Calculations on Co5Pb [Cmmm] (without spin polarization) with mBEEF (remark: doubtful: it includes the strain energy of another functional's geometry) yield a total energy with respect to the ferromagnetically initialised solution of 443.2 meV per Co atom.